We ran MS-PBEl on L12 AuNi3 and found that its unit-cell volume is 48.58 Å³ and its number of atoms in the cell is 4.

We ran DFT-r2SCAN on Cd2AsP3 [C2, No. 5] and found that its cell volume V is 277.5 Å³ and its number of formula units Z is 2.

When ThRu2P2 [Pnma] is calculated with r²SCAN+rVV10, the cell volume (20 atoms) is 326.6 Å³.

When AlB3N3P [Cm, No. 8] is calculated with DFT-r2SCAN, the unit cell volume is 158.7 Å³ and the number of atoms in the cell is 16.

We ran r²SCAN+U on Cu3O2(BO3) [P21/c, No. 14] and found that its unit cell volume is 360.0 Å³ and its number of atoms in the cell is 36.

We ran DFT-PBEsol on ordered Sn0.5Ge0.5O2 [Cmmm, No. 65] and found that its cell volume is 129.4 Å³ and its number of atoms in the cell is 12.

When MnP-type iron monoarsenide [Pnma, No. 62] is calculated with PET-OMat-S (machine-learned potential), the unit cell volume (Z = 4) is 106.9 Å³.

When Sn2InN [P63/mmc, No. 194] is calculated with DFT (LDA), the unit cell volume is 159.8 Å³, the number of formula units Z is 2 and the volume per atom is 19.97 Å³.